Computed values

We ran r2SCAN on AuRh₂S₄ in Fd3̄m, no. 227 and found that its real dielectric function ε_1(633 nm) is 9.0 and its ε″(633 nm) is 13. When Cs₃TiF₆ in Immm, no. 71 is calculated with r2SCAN+U, the site-resolved magnetic moment (Ti) is 0.72 Bohr magnetons. We ran HSEsol on SeO2 in C2/c and found that its calculated energy gap is 3.50 eV. We ran r2SCAN on NaSi₂N₃ in Cmc2₁, no. 36 and found that its hole effective mass along the a axis is 0.90 m0, its hole mass parallel to the c-axis is 3.5 m0 and its b-axis hole mass m_h,b is 4.1 m0. When Sr₃Cd₂Sn₂ in Immm, no. 71 is calculated with AM05, the N(E) within ~0.2 eV of E_F is 0.507 states/eV per atom. When GdPdSb(101̄2) in P6₃mc, no. 186 (Sb termination above Gd₂Pd) is calculated with r2SCAN, the E_vac − E_F is 3.84 eV. When electrons in thallium(I) periodate (TlIO₄) in I4₁/a, no. 88 is calculated with HSE06+SOC, the Seebeck coefficient α for a doping density of 1e+18/cm³ at 600 K is -663 uV/K, the Seebeck coefficient α for a doping density of 1e+19/cm³ at 600 K is -465 uV/K, the Seebeck coefficient α for a doping density of 1e+20/cm³ at 600 K is -270 uV/K and the Seebeck coefficient α for a doping density of 1e+21/cm³ at 600 K is -102 uV/K. When ordered Hg₀.₅Zn₀.₅Se in P3₂21, no. 154 is calculated with Boltzmann equation in r2SCAN+rVV10, the off-diagonal share of the lattice thermal conductivity at 300 K from r2SCAN Boltzmann transport is 9.80 %, the highest-to-lowest directional ratio of lattice thermal conductivity κ_l at 300 K obtained by solving the BTE with r2SCAN force constants is 1.39, the κ_lat along the lowest-conductivity axis (T = 300 K, BTE, r²SCAN) is 1.13 W/mK, the mean fractional phonon linewidth at T = 300 K from r²SCAN Boltzmann transport calculations is 2.73 % and the mean phonon thermal conductivity κ_ph at 300 K calculated using r2SCAN with van der Waals corrections is 1.42 W/mK. We ran r2SCAN on SrNiRhGe2 in P4/nmm and found that its unscreened intraband plasma energy is 4.05 eV, its minimum Drude plasma frequency over polarization directions is 3.27 eV, its lowest plasmon frequency is 14.35 eV, its plasmonic FOM (−Re ε/Im ε) at 633 nm is 0.35, its solar absorptance of an opaque sample is 41 % and its visible light transmittance of a 10 nm film is 35 %. We ran r2SCAN+rVV10 shifted to the HSE06 gap on tellurium disulfide (TeS₂) in C2, no. 5 and found that its calculated excess of the optical onset over the energy gap is 0.37 eV, its direct absorption edge (α = 10 μm⁻¹) is 2.39 eV, its direct-transition absorption coefficient α(589 nm) is 0.00 per μm and its η_max of an ideal 0.5 μm thick solar cell (direct transitions only) is 14.2 %. When KAgCdS₂ in P2/c, no. 13 is calculated with MACE-MPA-0 (machine-learned potential), the enthalpy of formation is -0.68 eV per atom. When AuSe4S2Cl2 in P-1 is calculated with r2SCAN+rVV10, the convex hull distance ΔE_hull is 67 meV per atom, the cohesive energy of the solid is 2.72 eV per atom, the ρ is 4.66 g/cc and the ΔH_f (incl. SOC) is -0.121 eV per atom. We ran PBEsol+DMFT on magnesium-site cadmium (Cd_{Mg}) in half-Heusler MgNiSb (12.5% Cd) and found that its largest persistent d-electron local moment in the paramagnet is 0.055 Bohr magnetons and its instantaneous d-shell moment (maximum over sites) is 0.907 Bohr magnetons. We ran r2SCAN on Au₂TiGa in Fm3̄m, no. 225 and found that its calculated energy gap is 0.00 eV. When ordered Ga₀.₅Al₀.₅N in Pna2₁, no. 33 is calculated with r2SCAN, the shear modulus μ is 123 GPa and the Young's modulus (Y) is 307 GPa. We ran r2SCAN on Li₂PdSb(100) in F4̄3m, no. 216 (a half layer of LiPd termination above LiSb) and found that its E_vac − E_F is 3.52 eV. We ran r2SCAN with HSE06 band edges on YAg on InP(001) (remark: this method failed its lab check) and found that its φ_Bn is -0.13 eV and its φ_Bp is 1.46 eV. We ran r2SCAN+SOC on AgZnInTe₃ in Cm, no. 8 (remark: The undoped crystal's own electrons and holes change the coefficient by 10 μV/K or more up to 10¹⁸ per cm³ at 600 K and up to 10¹⁹ at 900 K, and the second set's often at heavier doping and lower temperature too. Those values hang on the gap, and on giving electrons and holes the same relaxation time. r2SCAN usually makes a gap too narrow. HSE06 gives these bands a gap of 0.87 eV) and found that its S (undoped, 300 K) is -465 uV/K, its S (undoped, 600 K) is -253 uV/K and its S (undoped, 900 K) is -176 uV/K. We ran PBE0 on PdSnSe₄ in C2/m, no. 12 (started as P-1) and found that its calculated minimum vertical band gap is 1.423 eV. When Ti₄AuInN₂ in P6̄m2, no. 187 is calculated with r2SCAN, the small-sphere absorption in water over the 400–700 nm range is 15 μm²/μm³ and the small-sphere absorption in water over the 700–1350 nm range is 4.6 μm²/μm³. When YRhGe₂ in Immm, no. 71 is calculated with r2SCAN, the phonon energy at which the cumulative resistivity at 77 K reaches 50% of its total is 12 meV. When Sr₃Fe₂PdO₉ in P3̄m1, no. 164 is calculated with r2SCAN+U (remark: has imaginary modes; may be too low, without LO-TO splitting), the maximum phonon wavenumber is 644 cm-1. We ran r2SCAN on LiTbSe2 in R-3m and found that its elastic modulus c11 is 100 GPa, its elastic modulus c12 is 27.5 GPa, its elastic modulus c13 is 20.4 GPa, its elastic modulus c33 is 68.4 GPa, its elastic modulus c44 is 18.6 GPa and its elastic modulus c14 is -3.5 GPa. We ran PBE0 on the nitrogen–vacancy complex (N_{O}–V_{O}) in hafnon (hafnium orthosilicate) (remark: the host may rearrange around N_O–v_O(+6); N_O–v_O(+6) may not be converged) and found that its binding energy of the complex (N_{O}⁴⁺ + V_{O}²⁺ -> (N_{O}-V_{O})⁶⁺, positive = bound) is -1.40 eV.